DFT results

Calculations on La<sub>2</sub>RuCu [Amm2] with r2SCAN yield an elastic constant (C44) of 15.1 GPa, an elastic constant (C55) of 25.3 GPa and an elastic constant (C66) of 15.0 GPa.

With r2SCAN+rVV10, we obtain for MgB<sub>3</sub>O<sub>3</sub>(OH)<sub>5</sub>·5H<sub>2</sub>O [P-1] an elastic constant (C44) of 15.4 GPa, an elastic constant (C55) of 21.4 GPa, an elastic constant (C66) of 18.6 GPa, an elastic constant (C14) of 0.8 GPa, an elastic constant (C15) of 0.8 GPa and an elastic constant (C16) of -2.1 GPa.